Q: What does PBEsol+DMFT give for Cr$_2$Ru$_3$Cu (space group P4/mmm)?
A: The electronic heat capacity coefficient γ is 25.002 mJ/(mol K²).